When Dy2Se3 in Pnma is calculated with r2SCAN, the maximum polar-mode LO frequency ω$_{LO}$ is 211 cm^-1.